First-principles data

HSE06 gives Ga$_{3}$AlP$_{2}$As$_{2}$ (space group P$\bar{1}$) a volume of the conventional unit cell of 352.2 Å³, a number of atoms in the cell of 16 and a volume per atom of 22.01 Å³.

r2SCAN+rVV10 predicts that BiSn$_{2}$Ba (space group P4/mmm) has a volume of the conventional unit cell (Z = 1) of 125.0 Å³.

PET-OMat-S+D3(BJ) (machine-learned potential) gives NbAu$_{3}$SeS$_{2}$Te (space group Cm) a volume of the conventional unit cell (16 atoms) of 422.9 Å³.

PBE gives AlIn3P4 (space group P-43m) a volume of the conventional unit cell (8 atoms) of 199.1 Å³.

r2SCAN predicts that Y2Ge3 (space group Immm) has a volume of the conventional unit cell of 218.0 Å³, a number of atoms in the cell of 10 and a volume per atom of 21.80 Å³.

r2SCAN gives IrSc$_{2}$O$_{6}$ (space group P321) a volume of the conventional unit cell (27 atoms) of 315.6 Å³.

PBEsol gives Pb$_{2}$NbTiAs$_{2}$ (space group P4mm) a volume of the conventional unit cell (6 atoms) of 125.1 Å³.

r2SCAN predicts that NbTi$_{4}$Ge$_{3}$ (space group P$\bar{3}$1m) has a volume of the conventional unit cell of 261.6 Å³ and a number of atoms in the cell of 16.

r2SCAN+D3(BJ) gives Bi$_{2}$Sb$_{2}$Te$_{3}$S$_{3}$ (space group Pm) a volume of the conventional unit cell of 297.6 Å³, a number of formula units Z of 1 and a volume per atom of 29.76 Å³.

PBEsol predicts that HfTiCN (space group R3m) has a volume of the conventional unit cell (hexagonal axes) of 128.9 Å³, a number of formula units Z of 3 and a volume per atom of 10.74 Å³.

PBE gives SnGe$_{2}$Si$_{21}$ (space group Cmm2) a volume of the conventional unit cell (Z = 2) of 1075 Å³.

HSE06 predicts that sodalite-type Mg$_{4}$P$_{6}$N$_{12}$S has a volume of the conventional unit cell of 567.5 Å³ and a number of atoms in the cell of 46.

r2SCAN+U gives MnLaSrO$_{4}$ (space group I4mm) a volume of the conventional unit cell (14 atoms) of 188.9 Å³.

MACE-MPA-0 (machine-learned potential) gives Pb$_{2}$Zn$_{2}$Ba$_{3}$Ge$_{2}$ (space group Cm) a volume of the conventional unit cell of 573.0 Å³ and a number of atoms in the cell of 18.

rev-vdW-DF2 gives 1T-iridium ditelluride a volume of the conventional unit cell of 73.71 Å³ and a number of atoms in the cell of 3.

r2SCAN+U gives FeNiLi$_{2}$O$_{4}$ (space group P2/m) a volume of the conventional unit cell (8 atoms) of 70.32 Å³ and a volume per atom of 8.790 Å³.

PBEsol gives Mg$_{3}$BeTe$_{3}$S (space group Cm) a volume of the conventional unit cell (16 atoms) of 439.2 Å³.

r2SCAN predicts that Ta$_{2}$CaO$_{4}$ (space group Pnnm) has a volume of the conventional unit cell (Z = 2) of 174.6 Å³.

PBE predicts that spinel magnesium manganite (space group I4$_{1}$/amd) has a volume of the conventional unit cell of 313.3 Å³ and a number of atoms in the cell of 28.

PBEsol predicts that CdMgS$_{2}$ (space group R3m) has a volume of the conventional unit cell (hexagonal axes) of 283.8 Å³ and a number of formula units Z of 3.

r2SCAN+rVV10 gives CuRbI$_{2}$Cl$_{6}$ (space group P$\bar{1}$) a volume of the conventional unit cell of 309.2 Å³ and a number of formula units Z of 1.

r2SCAN+D4 gives selenium (space group R$\bar{3}$m) a volume of the conventional unit cell (hexagonal axes) of 157.8 Å³ and a number of atoms in the cell of 6.

PET-OMat-S (machine-learned potential) predicts that InAl3N4 (space group P-6m2) has a volume of the conventional unit cell of 92.27 Å³ and a number of formula units Z of 1.

r2SCAN predicts that InPd$_{3}$Ca$_{3}$ (space group Cmcm) has a volume of the conventional unit cell (Z = 4) of 651.3 Å³ and a volume per atom of 23.26 Å³.

r2SCAN+rVV10 gives PuCs$_{2}$Br$_{4}$ (space group I4/mmm) a volume of the conventional unit cell (Z = 2) of 603.1 Å³.

r2SCAN+SOC gives AlNi$_{6}$Hf (space group P4/mmm) a volume of the conventional unit cell (Z = 1) of 93.95 Å³.

PBE+D3(BJ) gives TaNbO4 (space group P-3m1) a volume of the conventional unit cell of 150.7 Å³ and a number of formula units Z of 2.

MACE-MPA-0 (machine-learned potential) predicts that Cu$_{3}$KO$_{2}$ (space group P$\bar{3}$m1) has a volume of the conventional unit cell of 116.3 Å³ and a number of formula units Z of 1.

LDA gives Li5ScN2Te (space group P4/mmm) a volume of the conventional unit cell of 132.6 Å³, a number of formula units Z of 1 and a volume per atom of 14.73 Å³.

PBEsol gives Nb$_{3}$Ta$_{2}$Ge (space group Cmmm) a volume of the conventional unit cell of 204.8 Å³, a number of atoms in the cell of 12 and a volume per atom of 17.06 Å³.

PET-OMat-S (machine-learned potential) gives rock-salt BaS (space group Fm-3m) a volume of the conventional unit cell (8 atoms) of 269.3 Å³.

r2SCAN+rVV10 gives CsNbCl3 (space group P-6m2) a volume of the conventional unit cell of 271.5 Å³, a number of atoms in the cell of 10 and a volume per atom of 27.15 Å³.